| Crystal | Symmetry | System | Functional | low-frequency dielectric constant used as input to AMSET | Effective polar optical phonon energy [meV] |
|---|---|---|---|---|---|
| rhombohedral AgBiSe2 | R-3m | - | phonons at Γ and the response to a field (r²SCAN) | 83.6 | 17 |
| wurtzite-stannite CdCu2GeS4 | - | - | phonons at Γ and the response to a field (r²SCAN) | 10.3 | 30 |
| spinel Ga2CdO4 | - | temperature: 300, bands: hse06, carriers: electrons, doping: 19 | phonons at Γ and the response to a field (r²SCAN) | 11.1 | 70 |
| PbSb2Te4 | R-3m | temperature: 600, bands: hse06, carriers: holes, doping: 19 | phonons at Γ and the response to a field (r²SCAN+rVV10) | 156.1 | 17 |
| orthorhombic Sc2TeSe2 | Immm | - | phonons at Γ and the response to a field (r²SCAN) | 20.8 | 33 |
| AgCd2GaS4 | Pmn21 | - | phonons at Γ and the response to a field (r²SCAN) | 8.9 | 35 |
| Cu2Ga2Te3Se | C2 | - | phonons at Γ and the response to a field (r²SCAN) | 13.4 | 26 |
| Cu2CdSiS4 | Pmn21 | temperature: 300, bands: hse06, carriers: holes, doping: 19 | phonons at Γ and the response to a field (r²SCAN) | 9.2 | 29 |